- FeRe2Ge(111) surface [I-4m2]: r²SCAN work function 4.6 eV
- RuSc2Y [P4/mmm], Ru-99 Mossbauer data: r²SCAN isomer shift against Ru metal (Ru) 0.01 mm/s, quadrupole coupling (Ru) 0.54 mm/s, field gradient Vzz (Ru) 6.99 ×10²¹ V/m², field gradient's asymmetry (Ru) 0.00
- coesite (SiO2) [C2/c], N on O's site, site 8f at 0.21 0.46 0.98: r2SCAN with HSE06 band edges unpaired electrons (charge +1) 2, unpaired electrons (charge 0) 1, unpaired electrons (charge -1) 0.00
- VFe14Si [Cmmm]: r²SCAN mean Bader charge (V) 0.89 e, mean Bader charge (Fe) -0.03 e, mean Bader charge (Si) -0.46 e